First-principles data

Zr$_{6}$SiAs$_{2}$ in P-62m, no. 189
functional: r2SCAN
field gradient Vzz (Si): -2.58 ×10²¹ V/m²
field gradient's asymmetry (Si): 0.00
field gradient Vzz (As): 2.52 ×10²¹ V/m²
field gradient's asymmetry (As): 0.00
quadrupole coupling size (As): 18.9 MHz
highest NQR line (As): 9.46 MHz

Y$_{2}$Cu$_{3}$Zn$_{2}$ in C2/m, no. 12
functional: r2SCAN
field gradient Vzz (Y): -2.47 ×10²¹ V/m²
field gradient's asymmetry (Y): 0.13
field gradient Vzz (Zn): 1.95 ×10²¹ V/m²
field gradient's asymmetry (Zn): 0.02
quadrupole coupling size (Zn): 5.74 MHz
highest NQR line (Zn): 1.72 MHz